Calculated properties

DFT (PBEsol) predicts that Al2GaB3N6 (P31m) has a theoretical Vickers hardness (Hv, empirical model) of 21.44 GPa, a longitudinal sound speed in the polycrystalline material of 10.49 km/s, a S-wave velocity of the polycrystalline material of 5.961 km/s and a Debye temperature (elastic) of 973.9 K.